Task: estimate the r2SCAN+rVV10 result for Hf3Zn2Ga10Al (P4mm).
Answer: cell volume (Z = 1) 261.9 Å³